We ran SCAN on tetragonal NbPt2 (I4/mmm) and found that its cell volume (6 atoms) is 95.77 Å³.

We ran DFT-HSE06 on tetragonal TiRh4Al3 (I4/mmm) and found that its cell volume (16 atoms) is 215.7 Å³ and its volume per atom is 13.48 Å³.

We ran r2SCAN+SOC on cubic ThPb (Pm-3m) and found that its cell volume is 60.39 Å³ and its number of atoms in the cell is 2.

When ZrSiSe (P4/nmm) is calculated with DFT-r2SCAN, the cell volume is 111.9 Å³, the number of atoms in the cell is 6 and the volume per atom is 18.64 Å³.

We ran DFT-PBEsol on orthorhombic Ca2MnO3 (Immm) and found that its cell volume (Z = 2) is 150.0 Å³ and its volume per atom is 12.50 Å³.

We ran DFT-r2SCAN on orthorhombic Na2LiGaAs2 (Cmce) and found that its cell volume is 985.9 Å³ and its number of formula units Z is 8.

When wurtzite BeSe is calculated with DFT-PBEsol, the cell volume (Z = 2) is 67.73 Å³ and the volume per atom is 16.93 Å³.

When AgNbO3 (Pbcm) is calculated with DFT-r2SCAN, the cell volume (Z = 8) is 490.0 Å³ and the volume per atom is 12.25 Å³.

We ran DFT-r2SCAN on trigonal Sr3Sc3Ge2NbO14 (P321) and found that its cell volume (Z = 1) is 329.6 Å³ and its volume per atom is 14.33 Å³.

We ran DFT-r2SCAN on ScAgAl2 (P4/mmm) and found that its cell volume is 70.44 Å³, its number of formula units Z is 1 and its volume per atom is 17.61 Å³.

We ran PET-OMAD-S (machine-learned potential) on RuRh3Al4 (P4/mmm) and found that its cell volume (Z = 1) is 104.8 Å³.

When hexagonal YRu3Ni2 (P6/mmm) is calculated with DFT-PBEsol, the cell volume (Z = 1) is 89.96 Å³.

We ran EAM (force field) on rhombohedral Ta2PtAl3 (R-3m) (remark: doubtful: it relaxed to a cell whose proportions differ from the given one's by over 8%) and found that its cell volume (hexagonal axes, Z = 3) is 303.7 Å³.

When RaAg2Au4 (P42/mnm) is calculated with DFT-r2SCAN, the cell volume is 310.0 Å³ and the number of atoms in the cell is 14.

When tetragonal MgN2 (I4/mmm) is calculated with DFT-r2SCAN, the cell volume (Z = 2) is 58.48 Å³ and the volume per atom is 9.747 Å³.

We ran DFT (LDA) on monoclinic RuNiGeSi (Pm) and found that its cell volume (8 atoms) is 104.1 Å³ and its volume per atom is 13.01 Å³.